Simulation summary

Formula, Symmetry, Case, Functional, Result
Heusler AlCu2Ti, -, under biaxial strain of -1% in the (110) plane, PBEsol+DMFT, electronic specific heat coefficient 4.500 mJ/(mol K²)
Ce2Ir5B4 (cerium iridium boride), "Fmmm, #69", -, r²SCAN, E_above_hull 0.0 meV/atom; crystal binding energy relative to isolated atoms 7.02 eV/atom; N(EF) 0.51 per eV per atom; band-structure Sommerfeld coefficient γ_band 13.1 mJ/(mol K²); ρ 13.71 g/cc; E_form (SOC) -0.791 eV/atom